DFT results

Ca3YbS4 (Pm-3m) | r2SCAN | ΔHf -2.45 eV per atom
Mg₆BiAs₃ (Cm, No. 8) | PBEsol | hole effective mass mh* harmonically averaged over directions 0.277 m₀ | GH 19.94 GPa | polycrystalline Young's modulus (Hill) 52.61 GPa | maximum zone-centre phonon frequency ω_max of the modelled cell 327.6 1/cm | excess enthalpy over a mechanical mixture of P3̄m1 Mg₃Bi₂ and P3̄m1 Mg₃As₂ 25.29 meV per atom | Poisson's ratio (Voigt–Reuss–Hill average) 0.320
CaZn₂Sb₂, (101̄1)-oriented film, ~14 Å thick | PBE+D3(BJ) | theoretical smallest direct gap 0.462 eV
HfSiS (P4/nmm, No. 129) | r2SCAN+rVV10, from the optical spectrum | Drude plasma frequency 2.88 eV
GaAlN₂ (P3m1, No. 156), (112̄0)-oriented surface, 9.5-Å-thick slab | LDA | theoretical band gap 2.21 eV
SrAu₂Ge₂ (I4/mmm, No. 139) | PBE | volumetric mass density 9.40 g/cm3 | energy above the convex hull of competing phases -31 meV per atom | cohesive energy of the solid 3.53 eV per atom | total density of states (TDOS) at EF 0.33 per eV per atom; vs measured: density 9.89 g/cm³ (ThCr2Si2 type, X-ray density, X-ray diffraction)
Pt₃HgTl₂ (P6/mmm, No. 191) | r2SCAN+rVV10 | volume 21.2 Å^3/atom
cubic diamond (carbon), +1.6% strain along [001], no Poisson relaxation | PBE | CBM effective mass 0.40 m₀; vs measured: unstrained C (diamond, Fd-3m): electron mass 0.386 m_e (single crystal, conductivity, time-resolved cyclotron resonance)
NaSrSCl (P4/mmm, No. 123) | optB86b-vdW | volume 25.4 Å^3/atom
CaMnO₂ (R3̄m, No. 166), element: Mn | PBEsol+U+V (U and V by linear response) | highest PBEsol+U+V on-site magnetic moment 4.31 μB
Li₂Ba (Imma, No. 74) | r2SCAN | volumetric mass density 2.26 g/cm3 | cohesive energy of the solid 1.72 eV per atom | total density of states (TDOS) at EF 0.66 per eV per atom
CdBr2, sheet, two layers, turned 180°, Br over Br | HSEsol | theoretical smallest direct gap 4.280 eV